ordered CuGa₀.₅Al₀.₅S₂ (I-4) (temperature: 300) was studied in Boltzmann equation in r2SCAN, where its mean phonon thermal conductivity at 300 K calculated with the r2SCAN functional equals 8.3 W m⁻¹ K⁻¹, its minimum over directions of the lattice thermal conductivity κ_l at 300 K from r2SCAN Boltzmann transport equals 8.01 W m⁻¹ K⁻¹, its r2SCAN Boltzmann-transport lattice thermal conductivity anisotropy (highest/lowest direction) at 300 K equals 1.05, its r2SCAN Boltzmann-equation mean phonon linewidth relative to frequency at 300 K equals 2.6 % and its fractional contribution of intermode tunnelling to κ_ph at T = 300 K from the phonon Boltzmann equation in r2SCAN equals 1 %.
Within Boltzmann equation in r2SCAN, In₂Se₃ (Imm2) (temperature: 300) is found to have a mean phonon thermal conductivity at 300 K calculated with the r2SCAN functional of 2.48 W m⁻¹ K⁻¹. In the lab, In2Se3 (α) shows a thermal conductivity of 1.05 W/(m K) (300 K).
Y₂ZnN₂S (P6₃/mmc) (temperature: 300) was studied in Boltzmann equation in r2SCAN, where its mean phonon thermal conductivity at 300 K calculated with the r2SCAN functional equals 17.3 W m⁻¹ K⁻¹, its minimum over directions of the lattice thermal conductivity κ_l at 300 K from r2SCAN Boltzmann transport equals 12.73 W m⁻¹ K⁻¹, its r2SCAN Boltzmann-transport lattice thermal conductivity anisotropy (highest/lowest direction) at 300 K equals 1.54, its r2SCAN Boltzmann-equation mean phonon linewidth relative to frequency at 300 K equals 0.9 % and its fractional contribution of intermode tunnelling to κ_ph at T = 300 K from the phonon Boltzmann equation in r2SCAN equals 1 %.
Within Boltzmann equation in r2SCAN, Cs₂ThO₃ (C2/m) (temperature: 300) is found to have a mean phonon thermal conductivity at 300 K calculated with the r2SCAN functional of 1.04 W m⁻¹ K⁻¹.